First-principles data

compound; symmetry; method; remark; result
LaMgAuP2; No. 156; DFT (r2SCAN); -; total magnetic moment 0.00 μB/formula unit
ScInSn; No. 63; r2SCAN+rVV10; -; magnetic moment per formula unit 0.00 μB
rubidium metaphosphate; No. 14; DFT (PBE); -; total spin moment per formula unit 0.00 μB
ScHfZnAl; No. 99; DFT (r2SCAN); -; total magnetic moment 0.14 μB per formula unit
Fe2CoSn3; No. 65; BLYP; -; magnetic moment 2.37 μB/formula unit
MnCuGa; No. 194; BEEF-vdW; other calculations of this phase find no net moment; magnetic moment per formula unit 3.15 μB
Ta2Ir5Pd; No. 123; DFT (r2SCAN); -; net magnetic moment 0.00 μB/formula unit
Sc3SeI7; P3m1; r2SCAN+rVV10; -; magnetic moment 0.00 μB per formula unit
BaCo2O6; No. 162; mBEEF; another spin order may be lower; net moment 4.00 μB per formula unit
CrFe2Rh3; Cmmm; DFT (r2SCAN); -; net moment 7.95 μB/formula unit
ScZr6TaC8; Fm-3m; DFT (r2SCAN); -; magnetic moment 0.00 μB/formula unit
CrPSe3; No. 12; r2SCAN+rVV10; -; total spin moment per formula unit 3.24 μB